We ran r2SCAN on Ba<sub>3</sub>SrNb<sub>2</sub>O<sub>9</sub> (barium strontium niobium oxide) (P6<sub>3</sub>/m) and found that its entropy of lattice vibrations at 50 K is 51 J/(mol K), its entropy of lattice vibrations at 100 K is 138 J/(mol K), its entropy of lattice vibrations at 200 K is 288 J/(mol K), its entropy of lattice vibrations at 298 K is 402 J/(mol K), its entropy of lattice vibrations at 600 K is 636 J/(mol K) and its entropy of lattice vibrations at 1000 K is 820 J/(mol K).